According to r2SCAN+U, cesium lead plutonium iodide (CsPbPuI6) [P312] has a net moment per formula unit of 5.00 μB.

According to PBEsol, the Ta-Nb compound TaNb8 [I4/mmm] has a magnetic moment per formula unit of 0.00 μB.

At the revTPSS level, yttrium titanium iridium silicide (Y2TiIrSi2) [P-4m2] (remark: another spin order may be lower) shows a total magnetic moment of 1.07 μB per formula unit.

According to PBEsol+SOC, the U-Ru-Ga compound URuGa5 [P4/mmm] has a net magnetic moment of 0.00 μB per formula unit.

At the r2SCAN level, Hf9W4As [P63/mmc] shows a total magnetic moment per formula unit of 0.00 μB.

According to r2SCAN+rVV10, strontium copper germanide (Sr3Cu4Ge4) [Immm] has a total magnetic moment per formula unit of 0.00 μ_B.

According to r2SCAN, RbScBr3 [P63/mmc] has a total spin moment per formula unit of 0.1 μB.

According to r2SCAN, PrPtAl [P-62m] (remark: 4f moments left out) has a net moment per formula unit of 0.00 μB.